Computed values

indium aluminum nitride InAl5N6 [P3m1], Ge at the In position (GeIn), 1 in every 4 substituted / HSE06 / calculated largest Eg near the Fermi energy 2.914 eV / calculated highest occupied to lowest unoccupied eigenvalue gap 0.000 eV
calcium aluminum silicide CaAl2Si2 [P-3m1] / PBEsol / near-Fermi-level density of states (DOS, window half-width ≈ 0.2 eV) 0.145 states/eV per atom / unscreened plasma energy averaged over polarisation directions 2.366 eV / intraband plasma energy for polarisation parallel to the c axis 1.842 eV / direction-averaged ρλ 50.18 10⁻¹⁶ Ω m² / ab-plane ρ × λ 44.39 10⁻¹⁶ Ω m² / bulk resistivity × MFP, c direction 67.89 10⁻¹⁶ Ω m²